Crystal, Functional, Remark, Result
R-3m AgInO2(01-12) on Pnma GaO2H(100), r2SCAN+rVV10 with HSE06 band edges, -, valence-band edge of AgInO₂ above that of GaO₂H 1.99 eV; conduction-band edge of AgInO₂ above that of GaO₂H -1.91 eV
orthorhombic Bi₂SiO₅(110)/tetragonal MgGeAs₂(110) junction, r2SCAN+rVV10 with HSE06 band edges, -, valence-band edge of Bi₂SiO₅ above that of MgGeAs₂ -2.68 eV
cubic Ge(110)/hexagonal Si₃N₄(101̄0) junction, r2SCAN+rVV10 with HSE06 band edges, -, valence-band edge of Ge above that of Si₃N₄ 2.14 eV; conduction-band edge of Ge above that of Si₃N₄ -2.98 eV
cubic GaSb(110)/tetragonal HfSiO₄(100) junction, r2SCAN+rVV10 with HSE06 band edges, -, valence-band edge of GaSb above that of HfSiO₄ 4.61 eV; conduction-band edge of GaSb above that of HfSiO₄ -2.07 eV
cubic Gd₂Ti₂O₇(100)/tetragonal Ba₃SiO₅(001) junction, r2SCAN+rVV10 with HSE06 band edges, 4f levels left out, valence-band edge of Gd₂Ti₂O₇ above that of Ba₃SiO₅ -1.80 eV; conduction-band edge of Gd₂Ti₂O₇ above that of Ba₃SiO₅ -2.25 eV
"cubic CdSe(110)/tetragonal InGaAs₂(100) [zincblende (110)] junction, coincidence cell 3", r2SCAN+rVV10 with HSE06 band edges, this method missed its lab check, valence-band edge of CdSe above that of InGaAs₂ -1.05 eV; conduction-band edge of CdSe above that of InGaAs₂ -0.22 eV
P21/c ZrO2(110) on P212121 BaSiO3(001), r2SCAN+rVV10 with HSE06 band edges, -, valence-band edge of ZrO₂ above that of BaSiO₃ 1.18 eV; conduction-band edge of ZrO₂ above that of BaSiO₃ -0.08 eV
rhombohedral ZnTiO₃(101̄4)/tetragonal InGaAs₂(100) [zincblende (110)] junction, r2SCAN+rVV10 with HSE06 band edges, -, valence-band edge of ZnTiO₃ above that of InGaAs₂ -3.26 eV; conduction-band edge of ZnTiO₃ above that of InGaAs₂ 0.947 eV